DFT results

When rhombohedral Ga₇P₄Sb₃ (space group R3m, #160) (-0.75% biaxial strain parallel to (112̄0)) is calculated with PET-OMat-S (machine-learned potential), the V/N is 24 Å³ per atom.
When NiAl(110) on top of ZrSe₃(001) is calculated with r2SCAN+rVV10 with HSE06 band edges (remark: this method failed a lab check: a barrier's change between two metals on one substrate), the electron injection barrier is 0.115 eV and the hole injection barrier is 0.831 eV.
When the (100) facet of tetragonal Mn₂ErSi₂ (space group I4/mmm, #139) (thickness t = 7.7 Å) is calculated with PBEsol+DMFT, the maximum PM-phase persistent d-shell moment is 2.852 Bohr magnetons and the maximum equal-time d-shell moment is 3.147 Bohr magnetons.
When triclinic C₁₀H₁₆O₅ (space group P1, #1) is calculated with r2SCAN+rVV10, the E_above_hull is 186 meV atom⁻¹, the energy of cohesion is 4.54 eV atom⁻¹ and the ρ is 1.44 g/cm^3.